Calculations on Ca2Ni3Ga2 [C2/m] with DFT-r2SCAN yield a unit cell volume of 250.6 Å³ and a number of atoms in the cell of 14. Calculations on C22H28N6O8Zn [P-1] with r²SCAN+rVV10 yield a unit cell volume (65 atoms) of 553.1 Å³. Calculations on CdBi2O4 [C2/m] with DFT-HSE06 yield a unit cell volume (Z = 2) of 229.4 Å³. With DFT-r2SCAN, we obtain for Ti2V2In [I4/mmm] a unit cell volume (Z = 2) of 167.6 Å³ and a volume per atom of 16.76 Å³. Calculations on NaAsSe2 [Pbca] with AM05 yield a unit cell volume (64 atoms) of 1742 Å³ and a volume per atom of 27.22 Å³. With DFT-PBE, we obtain for ordered In0.25Ga0.5Al0.25P [Cm] a unit cell volume of 354.9 Å³ and a number of atoms in the cell of 16. With WC, we obtain for Zn2ScPd3 [P4/mmm] a unit cell volume of 90.03 Å³ and a number of atoms in the cell of 6. With LAK, we obtain for PtCu2 [P-3m1] a unit cell volume of 40.99 Å³ and a number of atoms in the cell of 3.